compound	symmetry	theory	remark	result
argyrodite (Ag₈GeS₆)	-	r2SCAN	-	volume of the unit cell (Z = 4) 1208 Å³
Ca₄CdO₅	I4/m	r2SCAN	-	volume of the unit cell (20 atoms) 271.8 Å³
La₅RhGa₂	Pbam	r2SCAN	-	volume of the unit cell (Z = 2) 473.9 Å³
K₅Ag₆TbCu₂F₃₂	P2	HSE06	-	volume of the unit cell (Z = 1) 770.5 Å³
Mg2HfSiO6	R3	MACE-MPA-0 (machine-learned potential)	-	volume of the unit cell (hexagonal axes, 30 atoms) 307.9 Å³
Cd₃Hg₉S₁₀Se₂	Pm	r2SCAN	-	volume of the unit cell (Z = 1) 638.2 Å³
NaCdF₃	R3c	SevenNet-l3i5 (machine-learned potential)	-	volume of the unit cell (hexagonal axes, 30 atoms) 451.5 Å³
Pt₂PdSi	Cmcm	r2SCAN	-	volume of the unit cell (16 atoms) 236.5 Å³
LiSc3C	Pm-3m	r2SCAN	-	volume of the unit cell (Z = 1) 96.80 Å³
Ta₂MnFe₅B₂	P4/mbm	r2SCAN	-	volume of the unit cell (Z = 2) 218.6 Å³; volume per atom 10.93 Å³
Nd₂AgSe	Cmcm	r²SCAN+rVV10	-	volume of the unit cell (16 atoms) 427.7 Å³; volume per atom 26.73 Å³
CrGa₂Se₄	P3̄m1	r²SCAN+rVV10	-	volume of the unit cell (Z = 1) 164.5 Å³; volume per atom 23.50 Å³
Ca2LaPt2PdPb3	Amm2	r2SCAN	-	volume of the unit cell 430.7 Å³; number of formula units Z 2
Cu₂Sn₃SiN₄	Pm	r²SCAN+rVV10	-	volume of the unit cell 1532 Å³; number of formula units Z 8
Zr15N16	P-1	r2SCAN	-	volume of the unit cell 382.5 Å³; number of atoms in the cell 31
CuAuSe2	C2/m	r²SCAN+rVV10	-	volume of the unit cell 157.2 Å³; number of atoms in the cell 8
CrCu₂Pd	Fm3̄m	LDA	not the ground state	volume of the unit cell (Z = 4) 199.9 Å³
LaCuGa	Pnma	r2SCAN	-	volume of the unit cell 250.4 Å³; number of atoms in the cell 12; volume per atom 20.87 Å³
NaAlSSe	R3m	r2SCAN	-	volume of the unit cell (hexagonal axes) 304.9 Å³; number of formula units Z 3
InGa₂BAs₂P₂	Cm	r²SCAN+D3(BJ)-ATM+SOC	-	volume of the unit cell 322.7 Å³; number of atoms in the cell 16
PdIn₃	I4/mmm	SevenNet-l3i5 (machine-learned potential)	-	volume of the unit cell (Z = 2) 176.9 Å³; volume per atom 22.11 Å³
MoSeTe	Pnnm	rVV10	-	volume of the unit cell 288.0 Å³; number of atoms in the cell 12
C6H16Cu2N2O12	P-1	r²SCAN+rVV10	-	volume of the unit cell 332.4 Å³; number of atoms in the cell 38
Zn₂Be₃GeSi₄N₁₀	Pmc2₁	HSE06	-	volume of the unit cell (40 atoms) 369.6 Å³
YSbF₈	P2/m	PBE	-	volume of the unit cell 455.0 Å³; number of atoms in the cell 20
LiCdSb	F-43m	r²SCAN+rVV10	-	volume of the unit cell 293.9 Å³; number of atoms in the cell 12
InGaNSb	R3m	PBE	-	volume of the unit cell (hexagonal axes) 269.2 Å³; number of formula units Z 3; volume per atom 22.43 Å³
YSc₂Sb₃	I4/mmm	vdW-DF-cx	-	volume of the unit cell 315.5 Å³; number of formula units Z 2
alpha-Ti(HPO₄)₂·H₂O	-	r²SCAN+rVV10	-	volume of the unit cell (Z = 4) 629.1 Å³; volume per atom 9.830 Å³
half-Heusler TaIrGe	-	r²SCAN+rVV10	-	volume of the unit cell 212.6 Å³; number of atoms in the cell 12; volume per atom 17.72 Å³
Hf₂Pd₅Au	P4/mmm	r2SCAN	-	volume of the unit cell 129.7 Å³; number of formula units Z 1
GdCo₃B₂	P6/mmm	r2SCAN	-	volume of the unit cell (6 atoms) 64.98 Å³; volume per atom 10.83 Å³